[HSE06] hexagonal GaMgTm in P-62m: intrinsic σ/τ at room temperature = 73 ×10¹⁸ per Ω m s, intrinsic σ/τ at 600 K = 75 ×10¹⁸ per Ω m s, intrinsic σ/τ at 900 K = 77 ×10¹⁸ per Ω m s
[r2SCAN + spin-orbit coupling] rhombohedral ordered Sn0.25Ge0.75Te in R3m (remark: The undoped crystal's own electrons and holes change the coefficient by 10 μV/K or more up to 10¹⁸ per cm³ at 300 K, up to 10¹⁹ at 600 K and up to 10¹⁹ at 900 K, and the second set's often at heavier doping and lower temperature too. Those values hang on the gap, and on giving electrons and holes the same relaxation time. r2SCAN usually makes a gap too narrow. HSE06 gives these bands a gap of 0.17 eV): ratio of a-axis electrical conductivity to relaxation time at room temperature without doping = 0.075 ×10¹⁸ per Ω m s, ratio of a-axis electrical conductivity to relaxation time at 600 K without doping = 0.61 ×10¹⁸ per Ω m s, ratio of a-axis electrical conductivity to relaxation time at 900 K without doping = 2.2 ×10¹⁸ per Ω m s, intrinsic c-axis conductivity normalised by the relaxation time τ at room temperature = 0.13 ×10¹⁸ per Ω m s, intrinsic c-axis conductivity normalised by the relaxation time τ at 600 K = 0.89 ×10¹⁸ per Ω m s, intrinsic c-axis conductivity normalised by the relaxation time τ at 900 K = 2.5 ×10¹⁸ per Ω m s
[r2SCAN + spin-orbit coupling] hexagonal O2Sc2Se in P63/mmc: ratio of a-axis electrical conductivity to relaxation time at 900 K without doping = 0.0023 ×10¹⁸ per Ω m s, intrinsic c-axis conductivity normalised by the relaxation time τ at 900 K = 0.00065 ×10¹⁸ per Ω m s
[HSE06 + spin-orbit coupling] As2Te2Se in R-3m: intrinsic σ/τ at 600 K = 0.017 ×10¹⁸ per Ω m s, intrinsic σ/τ at 900 K = 0.25 ×10¹⁸ per Ω m s
[r2SCAN + spin-orbit coupling] Cu2CrS4 in I-42m (remark: The undoped crystal's own electrons and holes change the coefficient by 10 μV/K or more up to 10¹⁹ per cm³ at 600 K and up to 10²⁰ at 900 K, and the second set's often at heavier doping and lower temperature too. Those values hang on the gap, and on giving electrons and holes the same relaxation time. r2SCAN usually makes a gap too narrow. HSE06 gives these bands a gap of 1.15 eV): intrinsic σ/τ at room temperature = 0.0021 ×10¹⁸ per Ω m s, intrinsic σ/τ at 600 K = 0.26 ×10¹⁸ per Ω m s, intrinsic σ/τ at 900 K = 1.7 ×10¹⁸ per Ω m s
[r2SCAN + spin-orbit coupling] Zr2TiSe6 in C2/m (remark: The undoped crystal's own electrons and holes change the coefficient by 10 μV/K or more up to 10¹⁹ per cm³ at 300 K, up to 10²⁰ at 600 K and up to 10²⁰ at 900 K, and the second set's often at heavier doping and lower temperature too. Those values hang on the gap, and on giving electrons and holes the same relaxation time. r2SCAN usually makes a gap too narrow. HSE06 gives these bands a gap of 0.47 eV): intrinsic σ/τ at room temperature = 0.34 ×10¹⁸ per Ω m s, intrinsic σ/τ at 600 K = 2.9 ×10¹⁸ per Ω m s, intrinsic σ/τ at 900 K = 7.6 ×10¹⁸ per Ω m s
[HSE06 + spin-orbit coupling] orthorhombic CdGeSr in Pnma: intrinsic σ/τ at room temperature = 17 ×10¹⁸ per Ω m s, intrinsic σ/τ at 600 K = 20 ×10¹⁸ per Ω m s, intrinsic σ/τ at 900 K = 26 ×10¹⁸ per Ω m s
[r2SCAN + spin-orbit coupling] hexagonal SnYZn in P63/mmc (remark: The undoped crystal's own electrons and holes change the coefficient by 10 μV/K or more up to 10²¹ per cm³ at 300 K, up to 10²¹ at 600 K and up to 10²¹ at 900 K, and the second set's often at heavier doping and lower temperature too. Those values, of which some even have their sign reversed, hang on the overlap, and on giving electrons and holes the same relaxation time. r2SCAN can close a real gap. HSE06 gives these bands no gap): ratio of a-axis electrical conductivity to relaxation time at room temperature without doping = 120 ×10¹⁸ per Ω m s, ratio of a-axis electrical conductivity to relaxation time at 600 K without doping = 120 ×10¹⁸ per Ω m s, ratio of a-axis electrical conductivity to relaxation time at 900 K without doping = 120 ×10¹⁸ per Ω m s, intrinsic c-axis conductivity normalised by the relaxation time τ at room temperature = 57 ×10¹⁸ per Ω m s, intrinsic c-axis conductivity normalised by the relaxation time τ at 900 K = 58 ×10¹⁸ per Ω m s
[HSE06 + spin-orbit coupling] SrAg2Se2 in P-3m1: ratio of a-axis electrical conductivity to relaxation time at 900 K without doping = 0.00077 ×10¹⁸ per Ω m s, intrinsic c-axis conductivity normalised by the relaxation time τ at 900 K = 0.00086 ×10¹⁸ per Ω m s
[HSE06 + spin-orbit coupling] monoclinic Se2Te in P21: intrinsic σ/τ at 600 K = 3.7e-05 ×10¹⁸ per Ω m s, intrinsic σ/τ at 900 K = 0.0044 ×10¹⁸ per Ω m s
[HSE06 + spin-orbit coupling] Nb3S5 in P1: intrinsic σ/τ at room temperature = 3.4 ×10¹⁸ per Ω m s, intrinsic σ/τ at 600 K = 6.6 ×10¹⁸ per Ω m s, intrinsic σ/τ at 900 K = 10 ×10¹⁸ per Ω m s
[HSE06 + spin-orbit coupling] wurtzite-stannite copper zinc tin sulfide: intrinsic σ/τ at 900 K = 0.0028 ×10¹⁸ per Ω m s
[r2SCAN + spin-orbit coupling] monoclinic ordered In0.75Ga0.25N in Cm (remark: The undoped crystal's own electrons and holes change the coefficient by 10 μV/K or more up to 10¹⁹ per cm³ at 600 K and up to 10²⁰ at 900 K, and the second set's often at heavier doping and lower temperature too. Those values, of which some even have their sign reversed, hang on the gap, and on giving electrons and holes the same relaxation time. r2SCAN usually makes a gap too narrow. HSE06 gives these bands a gap of 1.02 eV): largest principal value of the undoped σ/τ tensor at room temperature = 0.0033 ×10¹⁸ per Ω m s, largest principal value of the undoped σ/τ tensor at 600 K = 0.21 ×10¹⁸ per Ω m s, largest principal value of the undoped σ/τ tensor at 900 K = 0.97 ×10¹⁸ per Ω m s, σ/τ (no doping, second principal direction, T = 300 K) = 0.0028 ×10¹⁸ per Ω m s, σ/τ (no doping, second principal direction, T = 600 K) = 0.20 ×10¹⁸ per Ω m s, σ/τ (no doping, second principal direction, T = 900 K) = 0.93 ×10¹⁸ per Ω m s
[HSE06 + spin-orbit coupling] Bi8Te9 in R-3m: intrinsic σ/τ at room temperature = 8.9 ×10¹⁸ per Ω m s, intrinsic σ/τ at 600 K = 11 ×10¹⁸ per Ω m s, intrinsic σ/τ at 900 K = 14 ×10¹⁸ per Ω m s
[r2SCAN + spin-orbit coupling] orthorhombic Ba3CrO6 in Cmc21 (remark: The undoped crystal's own electrons and holes change the coefficient by 10 μV/K or more up to 10¹⁸ per cm³ at 600 K and up to 10¹⁹ at 900 K, and the second set's often at heavier doping and lower temperature too. Those values hang on the gap, and on giving electrons and holes the same relaxation time. r2SCAN usually makes a gap too narrow. HSE06 gives these bands a gap of 1.86 eV): intrinsic σ/τ at 600 K = 0.0020 ×10¹⁸ per Ω m s, intrinsic σ/τ at 900 K = 0.050 ×10¹⁸ per Ω m s
[r2SCAN + spin-orbit coupling] orthorhombic Bi2CaSrZn in Cmc21 (remark: The undoped crystal's own electrons and holes change the coefficient by 10 μV/K or more up to 10¹⁹ per cm³ at 300 K, up to 10²⁰ at 600 K and up to 10²⁰ at 900 K, and the second set's often at heavier doping and lower temperature too. Those values, of which some even have their sign reversed, hang on the overlap, and on giving electrons and holes the same relaxation time. r2SCAN can close a real gap. HSE06 gives these bands no gap): intrinsic σ/τ at room temperature = 4.7 ×10¹⁸ per Ω m s, intrinsic σ/τ at 600 K = 6.3 ×10¹⁸ per Ω m s, intrinsic σ/τ at 900 K = 8.5 ×10¹⁸ per Ω m s
[r2SCAN + spin-orbit coupling] Sc4OsCl4 in C2/c (remark: The undoped crystal's own electrons and holes change the coefficient by 10 μV/K or more up to 10¹⁸ per cm³ at 600 K and up to 10²⁰ at 900 K, and the second set's often at heavier doping and lower temperature too. Those values hang on the gap, and on giving electrons and holes the same relaxation time. r2SCAN usually makes a gap too narrow. HSE06 gives these bands a gap of 1.30 eV): largest principal value of the undoped σ/τ tensor at 600 K = 0.020 ×10¹⁸ per Ω m s, largest principal value of the undoped σ/τ tensor at 900 K = 0.33 ×10¹⁸ per Ω m s, σ/τ (no doping, second principal direction, T = 600 K) = 0.0029 ×10¹⁸ per Ω m s, σ/τ (no doping, second principal direction, T = 900 K) = 0.039 ×10¹⁸ per Ω m s, σ/τ (no doping, third principal direction, T = 600 K) = 0.0026 ×10¹⁸ per Ω m s
[r2SCAN + spin-orbit coupling] BaGe in Cmcm (remark: The undoped crystal's own electrons and holes change the coefficient by 10 μV/K or more up to 10²⁰ per cm³ at 300 K, up to 10²¹ at 600 K and up to 10²¹ at 900 K, and the second set's often at heavier doping and lower temperature too. Those values, of which some even have their sign reversed, hang on the overlap, and on giving electrons and holes the same relaxation time. r2SCAN can close a real gap. HSE06 gives these bands no gap): intrinsic σ/τ at room temperature = 68 ×10¹⁸ per Ω m s, intrinsic σ/τ at 600 K = 71 ×10¹⁸ per Ω m s, intrinsic σ/τ at 900 K = 76 ×10¹⁸ per Ω m s
[r2SCAN + spin-orbit coupling] BaCaMgSb2 in Cmc21 (remark: The undoped crystal's own electrons and holes change the coefficient by 10 μV/K or more up to 10¹⁸ per cm³ at 600 K and up to 10¹⁹ at 900 K, and the second set's often at heavier doping and lower temperature too. Those values hang on the gap, and on giving electrons and holes the same relaxation time. r2SCAN usually makes a gap too narrow. HSE06 gives these bands a gap of 0.63 eV): ratio of a-axis electrical conductivity to relaxation time at room temperature without doping = 9.6e-05 ×10¹⁸ per Ω m s, ratio of a-axis electrical conductivity to relaxation time at 600 K without doping = 0.034 ×10¹⁸ per Ω m s, ratio of a-axis electrical conductivity to relaxation time at 900 K without doping = 0.32 ×10¹⁸ per Ω m s, intrinsic σ/τ along b at room temperature = 3.2e-05 ×10¹⁸ per Ω m s, intrinsic σ/τ along b at 600 K = 0.011 ×10¹⁸ per Ω m s, intrinsic σ/τ along b at 900 K = 0.093 ×10¹⁸ per Ω m s
[r2SCAN + spin-orbit coupling] orthorhombic ordered Cd0.5Zn0.5Se in Pmn21: intrinsic σ/τ at 900 K = 0.0015 ×10¹⁸ per Ω m s
[r2SCAN + spin-orbit coupling] orthorhombic diindium triselenide in Imm2 (remark: The undoped crystal's own electrons and holes change the coefficient by 10 μV/K or more up to 10¹⁸ per cm³ at 600 K and up to 10¹⁹ at 900 K, and the second set's often at heavier doping and lower temperature too. Those values, of which some even have their sign reversed, hang on the gap, and on giving electrons and holes the same relaxation time. r2SCAN usually makes a gap too narrow. HSE06 gives these bands a gap of 1.14 eV): intrinsic σ/τ at 600 K = 0.0081 ×10¹⁸ per Ω m s, intrinsic σ/τ at 900 K = 0.12 ×10¹⁸ per Ω m s
[r2SCAN + spin-orbit coupling] monoclinic AuLa2OP2 in C2/m (remark: The undoped crystal's own electrons and holes change the coefficient by 10 μV/K or more up to 10¹⁹ per cm³ at 300 K, up to 10²⁰ at 600 K and up to 10²⁰ at 900 K, and the second set's often at heavier doping and lower temperature too. Those values, of which some even have their sign reversed, hang on the gap, and on giving electrons and holes the same relaxation time. r2SCAN usually makes a gap too narrow. HSE06 gives these bands a gap of 0.18 eV): intrinsic σ/τ at room temperature = 2.0 ×10¹⁸ per Ω m s, intrinsic σ/τ at 600 K = 5.9 ×10¹⁸ per Ω m s, intrinsic σ/τ at 900 K = 10 ×10¹⁸ per Ω m s
[HSE06 + spin-orbit coupling] monoclinic CdCu2GeS3Se in Cm: largest principal value of the undoped σ/τ tensor at 900 K = 0.0012 ×10¹⁸ per Ω m s, σ/τ (no doping, second principal direction, T = 900 K) = 0.0011 ×10¹⁸ per Ω m s, σ/τ (no doping, third principal direction, T = 900 K) = 0.0010 ×10¹⁸ per Ω m s
[r2SCAN + spin-orbit coupling] Tl4GeS4 in Cc: intrinsic σ/τ at 900 K = 0.00018 ×10¹⁸ per Ω m s